Calculated properties

Q: What does PET-MAD-S 1.6 (machine-learned potential) give for Si2SeO3 in C2, No. 5?
A: The G_H is 30.75 GPa, the E_Hill is 69.14 GPa, the largest normal-mode wavenumber at the simulation cell's Brillouin-zone center is 1048 cm^-1, the Poisson's ratio from the Hill-averaged bulk and shear moduli is 0.124, the v_L (polycrystal) is 4.997 km/s and the transverse acoustic velocity v_T in polycrystalline form is 3.274 km/s.

Q: What does r2SCAN+rVV10 give for C14H13NO4S in P21, No. 4?
A: The cell volume per atom is 9.4 A^3/atom.

Task: estimate the r2SCAN+U result for Ti4CaO8 in P-1, No. 2.
Answer: G-modulus 52 GPa and Young's modulus 131 GPa

Task: estimate the DFT (r2SCAN) result for Al6YSr in Pmm2, No. 25.
Answer: ħω_p (intraband, unscreened) 4.01 eV, lowest of the three principal unscreened plasma energies 3.18 eV, lowest plasmon excitation energy 13.44 eV, localized surface plasmon resonance quality factor −ε_1/ε_2 at 633 nm 0.24, solar absorptance of an opaque sample 35 % and luminous transmittance of a 10 nm thick film 16 %

Q: What does r2SCAN+rVV10 give for BiKP2S7 in P21/c, No. 14?
A: The distance to the convex hull is 0.0 meV/atom, the E_coh is 3.52 eV per atom, the mass density is 3.34 g cm⁻³ and the DFT+SOC formation energy is -0.565 eV per atom.

Task: estimate the r2SCAN+rVV10 with HSE06 band edges result for barium carbonate (001) on a gallium telluride (20-1) substrate.
Answer: valence-band edge of BaCO3 above that of GaTe -0.66 eV and conduction-band edge of BaCO3 above that of GaTe 3.95 eV

Q: What does DFT (r2SCAN) give for Pt4Sc7Y3 in C2/m, No. 12?
A: The ΔE_f is -0.83 eV per atom.

Task: estimate the r2SCAN + SOC result for Ca3SiO in Pnma (remark: The undoped crystal's own electrons and holes change the coefficient by 10 μV/K or more up to 10¹⁸ per cm³ at 600 K and up to 10¹⁹ at 900 K, and the second set's often at heavier doping and lower temperature too. Those values hang on the gap, and on giving electrons and holes the same relaxation time. r2SCAN usually makes a gap too narrow. HSE06 gives these bands a gap of 0.62 eV).
Answer: intrinsic c-axis thermopower at 600 K 42 μV/K and intrinsic c-axis thermopower at 900 K 52 μV/K